According to r²SCAN, Ta2NbP (Cmcm, #63) has a Drude plasma frequency of 3.92 eV, a root mean square (RMS) electron velocity on the Fermi surface of 4.87 ×10⁵ m/s, an electrical resistivity times electron MFP of 16.6 ×10⁻¹⁶ Ω m², a min. plasma freq. of 3.83 eV, a maximum plasma energy ħω_p of 4.02 eV and a product of resistivity and electron mean free path along the most favourable axis of 16.3 ×10⁻¹⁶ Ω m². At the r²SCAN level, SrRhCd2 (Cmcm, #63) shows a Drude plasma frequency of 3.98 eV, a root mean square (RMS) electron velocity on the Fermi surface of 5.59 ×10⁵ m/s, an electrical resistivity times electron MFP of 19.0 ×10⁻¹⁶ Ω m², a min. plasma freq. of 2.86 eV, a maximum plasma energy ħω_p of 4.98 eV and a product of resistivity and electron mean free path along the most favourable axis of 13.7 ×10⁻¹⁶ Ω m². According to r²SCAN, Fe2MnGe (F-43m, #216) has a Drude plasma frequency of 5.73 eV, a root mean square (RMS) electron velocity on the Fermi surface of 5.30 ×10⁵ m/s, an electrical resistivity times electron MFP of 9.85 ×10⁻¹⁶ Ω m² and a transport spin polarization of 79 %. At the r2SCAN+U level, NiCoRhO4 (P4122) shows a Drude plasma frequency of 0.83 eV, a root mean square (RMS) electron velocity on the Fermi surface of 0.86 ×10⁵ m/s, an electrical resistivity times electron MFP of 64.2 ×10⁻¹⁶ Ω m², a min. plasma freq. of 0.76 eV, a maximum plasma energy ħω_p of 0.96 eV and a product of resistivity and electron mean free path along the most favourable axis of 49.5 ×10⁻¹⁶ Ω m². At the r²SCAN level, ZrRuGa (P-62m, #189) shows a Drude plasma frequency of 3.44 eV, a root mean square (RMS) electron velocity on the Fermi surface of 3.24 ×10⁵ m/s, an electrical resistivity times electron MFP of 14.7 ×10⁻¹⁶ Ω m², a min. plasma freq. of 3.23 eV, a maximum plasma energy ħω_p of 3.83 eV and a product of resistivity and electron mean free path along the most favourable axis of 12.1 ×10⁻¹⁶ Ω m². According to r²SCAN, Y3Co7Ni2 (R-3m, #166) has a Drude plasma frequency of 3.20 eV, a root mean square (RMS) electron velocity on the Fermi surface of 2.61 ×10⁵ m/s, an electrical resistivity times electron MFP of 15.0 ×10⁻¹⁶ Ω m², a min. plasma freq. of 3.07 eV, a maximum plasma energy ħω_p of 3.46 eV and a product of resistivity and electron mean free path along the most favourable axis of 13.7 ×10⁻¹⁶ Ω m². According to r²SCAN, Sr5Si6 (Cmmm) has a Drude plasma frequency of 2.63 eV, a root mean square (RMS) electron velocity on the Fermi surface of 3.77 ×10⁵ m/s, an electrical resistivity times electron MFP of 30.3 ×10⁻¹⁶ Ω m², a min. plasma freq. of 1.48 eV, a maximum plasma energy ħω_p of 3.86 eV and a product of resistivity and electron mean free path along the most favourable axis of 15.6 ×10⁻¹⁶ Ω m². According to r2SCAN+rVV10, CaLa3Bi2 (P-4m2, #115) has a Drude plasma frequency of 1.83 eV, a root mean square (RMS) electron velocity on the Fermi surface of 3.10 ×10⁵ m/s, an electrical resistivity times electron MFP of 48.0 ×10⁻¹⁶ Ω m², a min. plasma freq. of 0.36 eV, a maximum plasma energy ħω_p of 2.23 eV and a product of resistivity and electron mean free path along the most favourable axis of 32.5 ×10⁻¹⁶ Ω m². At the r2SCAN+U level, YNiO3 (R-3c, #167) shows a Drude plasma frequency of 2.79 eV, a root mean square (RMS) electron velocity on the Fermi surface of 5.31 ×10⁵ m/s, an electrical resistivity times electron MFP of 35.1 ×10⁻¹⁶ Ω m², a min. plasma freq. of 2.73 eV, a maximum plasma energy ħω_p of 2.91 eV and a product of resistivity and electron mean free path along the most favourable axis of 34.6 ×10⁻¹⁶ Ω m². According to r²SCAN, La4Ni2Cu (Cc, #9) has a Drude plasma frequency of 1.78 eV, a root mean square (RMS) electron velocity on the Fermi surface of 1.94 ×10⁵ m/s, an electrical resistivity times electron MFP of 32.3 ×10⁻¹⁶ Ω m², a min. plasma freq. of 1.72 eV, a maximum plasma energy ħω_p of 1.84 eV and a product of resistivity and electron mean free path along the most favourable axis of 30.0 ×10⁻¹⁶ Ω m². At the r²SCAN level, CaMg5Au2 (Immm, #71) shows a Drude plasma frequency of 5.85 eV, a root mean square (RMS) electron velocity on the Fermi surface of 8.37 ×10⁵ m/s, an electrical resistivity times electron MFP of 12.5 ×10⁻¹⁶ Ω m², a min. plasma freq. of 5.69 eV, a maximum plasma energy ħω_p of 6.13 eV and a product of resistivity and electron mean free path along the most favourable axis of 11.3 ×10⁻¹⁶ Ω m². At the r2SCAN+rVV10 level, BaRhIrSb2 (I-4m2, #119) shows a Drude plasma frequency of 3.91 eV, a root mean square (RMS) electron velocity on the Fermi surface of 5.39 ×10⁵ m/s, an electrical resistivity times electron MFP of 18.3 ×10⁻¹⁶ Ω m², a min. plasma freq. of 3.72 eV, a maximum plasma energy ħω_p of 4.27 eV and a product of resistivity and electron mean free path along the most favourable axis of 16.3 ×10⁻¹⁶ Ω m². According to r²SCAN, YCoAl2 (Cmcm, #63) has a Drude plasma frequency of 3.62 eV, a root mean square (RMS) electron velocity on the Fermi surface of 3.46 ×10⁵ m/s, an electrical resistivity times electron MFP of 13.7 ×10⁻¹⁶ Ω m², a min. plasma freq. of 2.94 eV, a maximum plasma energy ħω_p of 4.21 eV and a product of resistivity and electron mean free path along the most favourable axis of 10.6 ×10⁻¹⁶ Ω m². At the r²SCAN level, Sc2Nb4Zn3C3 (C2/c) shows a Drude plasma frequency of 2.29 eV, a root mean square (RMS) electron velocity on the Fermi surface of 2.52 ×10⁵ m/s, an electrical resistivity times electron MFP of 25.5 ×10⁻¹⁶ Ω m², a min. plasma freq. of 1.93 eV, a maximum plasma energy ħω_p of 2.58 eV and a product of resistivity and electron mean free path along the most favourable axis of 20.6 ×10⁻¹⁶ Ω m². At the r2SCAN+rVV10 level, Sr4Pd2Bi5 (P2/m, #10) shows a Drude plasma frequency of 2.80 eV, a root mean square (RMS) electron velocity on the Fermi surface of 4.74 ×10⁵ m/s, an electrical resistivity times electron MFP of 35.6 ×10⁻¹⁶ Ω m², a min. plasma freq. of 2.42 eV, a maximum plasma energy ħω_p of 3.38 eV and a product of resistivity and electron mean free path along the most favourable axis of 26.2 ×10⁻¹⁶ Ω m². According to r²SCAN, Rh4IrPt4 (I4/mmm, #139) has a Drude plasma frequency of 7.24 eV, a root mean square (RMS) electron velocity on the Fermi surface of 4.18 ×10⁵ m/s, an electrical resistivity times electron MFP of 4.24 ×10⁻¹⁶ Ω m², a min. plasma freq. of 7.21 eV, a maximum plasma energy ħω_p of 7.30 eV and a product of resistivity and electron mean free path along the most favourable axis of 4.12 ×10⁻¹⁶ Ω m². According to r²SCAN, V3Pd2Pt3 (Immm, #71) has a Drude plasma frequency of 3.08 eV, a root mean square (RMS) electron velocity on the Fermi surface of 2.41 ×10⁵ m/s, an electrical resistivity times electron MFP of 13.6 ×10⁻¹⁶ Ω m², a min. plasma freq. of 2.17 eV, a maximum plasma energy ħω_p of 3.60 eV and a product of resistivity and electron mean free path along the most favourable axis of 10.2 ×10⁻¹⁶ Ω m². According to r²SCAN, SrLaMg2Ni (P4/mmm) has a Drude plasma frequency of 3.30 eV, a root mean square (RMS) electron velocity on the Fermi surface of 4.89 ×10⁵ m/s, an electrical resistivity times electron MFP of 23.4 ×10⁻¹⁶ Ω m², a min. plasma freq. of 2.87 eV, a maximum plasma energy ħω_p of 4.03 eV and a product of resistivity and electron mean free path along the most favourable axis of 16.0 ×10⁻¹⁶ Ω m². According to r²SCAN, Fe2MnGa (I4/mmm, #139) has a Drude plasma frequency of 2.48 eV, a root mean square (RMS) electron velocity on the Fermi surface of 1.82 ×10⁵ m/s, an electrical resistivity times electron MFP of 16.6 ×10⁻¹⁶ Ω m², a min. plasma freq. of 1.98 eV, a maximum plasma energy ħω_p of 2.69 eV and a product of resistivity and electron mean free path along the most favourable axis of 13.8 ×10⁻¹⁶ Ω m². At the r2SCAN+rVV10 level, Cs2AuZnO (P2_1/m, #11) shows a Drude plasma frequency of 2.83 eV, a root mean square (RMS) electron velocity on the Fermi surface of 9.26 ×10⁵ m/s, an electrical resistivity times electron MFP of 56.9 ×10⁻¹⁶ Ω m², a min. plasma freq. of 0.16 eV, a maximum plasma energy ħω_p of 4.89 eV and a product of resistivity and electron mean free path along the most favourable axis of 19.0 ×10⁻¹⁶ Ω m². At the r²SCAN level, Hf2NiPdCu2Ga2 (P-4m2) shows a Drude plasma frequency of 3.77 eV, a root mean square (RMS) electron velocity on the Fermi surface of 4.99 ×10⁵ m/s, an electrical resistivity times electron MFP of 17.9 ×10⁻¹⁶ Ω m², a min. plasma freq. of 3.60 eV, a maximum plasma energy ħω_p of 3.85 eV and a product of resistivity and electron mean free path along the most favourable axis of 17.1 ×10⁻¹⁶ Ω m². At the r2SCAN+rVV10 level, Sr2ScZrAs4 (P2/m, #10) shows a Drude plasma frequency of 2.92 eV, a root mean square (RMS) electron velocity on the Fermi surface of 5.07 ×10⁵ m/s, an electrical resistivity times electron MFP of 31.1 ×10⁻¹⁶ Ω m², a min. plasma freq. of 2.24 eV, a maximum plasma energy ħω_p of 3.22 eV and a product of resistivity and electron mean free path along the most favourable axis of 25.4 ×10⁻¹⁶ Ω m². At the r²SCAN level, Er5Ga3 (P6_3/mcm, #193) shows a Drude plasma frequency of 1.77 eV, a root mean square (RMS) electron velocity on the Fermi surface of 1.76 ×10⁵ m/s, an electrical resistivity times electron MFP of 31.9 ×10⁻¹⁶ Ω m², a min. plasma freq. of 1.52 eV, a maximum plasma energy ħω_p of 2.18 eV and a product of resistivity and electron mean free path along the most favourable axis of 21.4 ×10⁻¹⁶ Ω m². According to r²SCAN, Ti2SnS4 (C2/m) has a Drude plasma frequency of 2.97 eV, a root mean square (RMS) electron velocity on the Fermi surface of 3.97 ×10⁵ m/s, an electrical resistivity times electron MFP of 23.5 ×10⁻¹⁶ Ω m², a min. plasma freq. of 2.06 eV, a maximum plasma energy ħω_p of 3.75 eV and a product of resistivity and electron mean free path along the most favourable axis of 14.9 ×10⁻¹⁶ Ω m².